First-principles data

| compound | space group | case | theory | remark | result |
|---|---|---|---|---|---|
| ordered Hf0.5Zr0.5O2 | P2_1 | Vac(Hf) | r²SCAN with HSE06 band edges | further charges may be stable | photoluminescence linewidth at 300 K for recombination of a conduction-band electron with the defect in charge state -3 0.77 eV |
| Rh5TiSi | P4/mmm | - | r2SCAN meta-GGA | - | nearest-neighbour Rh–Si distance 2.40 Å; NN Rh–Rh separation 2.69 Å; nearest-neighbour Ti–Rh distance 2.69 Å |
| Hf4NiP | P4/mcc | - | r²SCAN, from the Fermi surface | - | directionally averaged Drude plasma energy 2.95 eV |
| SrRe2O8 | P-3m1 | - | r²SCAN+rVV10 | - | mean atomic volume 16.4 Å3/atom |
| Al5CoNi2 | Imm2 | - | SevenNet-l3i5 (machine-learned potential) | - | softest optical mode frequency at q = 0 (negative if unstable) 55.33 cm⁻¹ |
| Ga4GeSb2Se | I-42m | - | r²SCAN+rVV10 and r²SCAN | signs depend on the cell's orientation | piezoelectric strain coefficient d14 8.4 pC/N; piezoelectric strain coefficient d36 7.7 pC/N |
| NdTlSe2 | R-3m | - | r²SCAN + spin-orbit coupling | - | Seebeck coefficient along a at zero doping and T = 900 K 29 μV/K; undoped c-axis Seebeck coefficient at 900 K 784 μV/K |
| MgPbSrH6 | P3m1 | - | HSE06+BSE | - | median photon energy of the optical transitions 4.118 eV |